monoclinic AlReO4 [C2/m] / r2SCAN meta-GGA / mass per unit volume 7.90 g cm⁻³ / energy relative to the most stable decomposition products 2 meV per atom / crystal binding energy relative to isolated atoms 6.13 eV/atom
cubic cerium arsenide [Fm-3m] / r²SCAN+U / mass per unit volume 6.21 g cm⁻³
cubic LuPtSn [F-43m] / r2SCAN meta-GGA / mass per unit volume 11.69 g cm⁻³ / crystal binding energy relative to isolated atoms 5.54 eV/atom / total DOS at the Fermi energy 0.82 per eV per atom
monoclinic CsIn2SbO6 [C2/m] / r2SCAN meta-GGA / mass per unit volume 4.99 g cm⁻³ / energy relative to the most stable decomposition products 3 meV per atom / crystal binding energy relative to isolated atoms 4.28 eV/atom
tetragonal MnFe2P2 [I4/mmm] / r2SCAN meta-GGA / mass per unit volume 6.20 g cm⁻³ / energy relative to the most stable decomposition products 156 meV per atom / crystal binding energy relative to isolated atoms 4.21 eV/atom / total DOS at the Fermi energy 0.49 per eV per atom
tetragonal RbAcMo2O8 [I-4] / DFT (PBEsol) / mass per unit volume 5.53 g cm⁻³
trigonal NaAgFe2O4 [P-3m1] / r²SCAN+U / mass per unit volume 5.51 g cm⁻³ / energy relative to the most stable decomposition products -1 meV per atom
cubic ordered Sr0.75Ca0.25S [Pm-3m] / DFT (PBEsol) / mass per unit volume 3.496 g cm⁻³ / avg. NN distance rNN 2.947 Å / lattice parameter a 5.894 Å / average nearest-neighbor distance around Sr (CN = 6) 2.947 Å / average nearest-neighbor distance around Ca (CN = 6) 2.947 Å
rhombohedral LiCuTa2O6 [R3] / r2SCAN meta-GGA / mass per unit volume 8.14 g cm⁻³ / energy relative to the most stable decomposition products 50 meV per atom / crystal binding energy relative to isolated atoms 6.43 eV/atom
tetragonal LaCoBeP2 [I-4m2] / r2SCAN meta-GGA / mass per unit volume 5.67 g cm⁻³ / energy relative to the most stable decomposition products 76 meV per atom / crystal binding energy relative to isolated atoms 4.75 eV/atom / total DOS at the Fermi energy 0.56 per eV per atom
triclinic BaRhF8 [P-1] / r2SCAN meta-GGA / mass per unit volume 4.72 g cm⁻³ / energy relative to the most stable decomposition products 27 meV per atom / crystal binding energy relative to isolated atoms 3.68 eV/atom / total DOS at the Fermi energy 0.60 per eV per atom
cubic LiMg2Pt [Fm-3m] / DFT (PBEsol) / mass per unit volume 6.45 g cm⁻³ / total DOS at the Fermi energy 0.37 per eV per atom
MgSnF4 [C2] / r²SCAN+rVV10 / mass per unit volume 4.42 g cm⁻³ / energy relative to the most stable decomposition products 42 meV per atom / crystal binding energy relative to isolated atoms 4.59 eV/atom
monoclinic RbMnO2 [P21/m] / r²SCAN+U+rVV10 / mass per unit volume 4.65 g cm⁻³
Li2PdH3 [Immm] / r2SCAN meta-GGA / mass per unit volume 3.74 g cm⁻³ / crystal binding energy relative to isolated atoms 2.78 eV/atom / total DOS at the Fermi energy 0.12 per eV per atom
CaIBr [Imma] / r²SCAN+rVV10 / mass per unit volume 3.60 g cm⁻³ / crystal binding energy relative to isolated atoms 3.74 eV/atom
trigonal Ni2MnBr6 [P-31m] / r²SCAN+U / mass per unit volume 4.56 g cm⁻³ / energy relative to the most stable decomposition products 8 meV per atom
trigonal RaBa3Nb2O9 [P3] / DFT (PBEsol) / mass per unit volume 6.46 g cm⁻³
tetragonal Al2TeSe2 [I41md] / r²SCAN+rVV10 / mass per unit volume 4.00 g cm⁻³ / energy relative to the most stable decomposition products -18 meV per atom / crystal binding energy relative to isolated atoms 3.93 eV/atom
orthorhombic TcCo2RhP2 [Pmn21] / r²SCAN+rVV10 / mass per unit volume 9.05 g cm⁻³ / crystal binding energy relative to isolated atoms 5.49 eV/atom / total DOS at the Fermi energy 0.508 per eV per atom
monoclinic K2CrBr4 [C2/m] / r²SCAN+rVV10 / mass per unit volume 2.94 g cm⁻³ / energy relative to the most stable decomposition products 43 meV per atom / crystal binding energy relative to isolated atoms 3.16 eV/atom
monoclinic LuAlF6 [P21/c] / r2SCAN meta-GGA / mass per unit volume 4.56 g cm⁻³ / energy relative to the most stable decomposition products 29 meV per atom / crystal binding energy relative to isolated atoms 5.75 eV/atom
tetragonal molybdenum monoxide [P42/mmc] / r²SCAN+U / mass per unit volume 6.50 g cm⁻³ / energy relative to the most stable decomposition products 245 meV per atom
TlBi2 [Cmmm] / DFT (PBEsol) / mass per unit volume 11.26 g cm⁻³ / total DOS at the Fermi energy 0.48 per eV per atom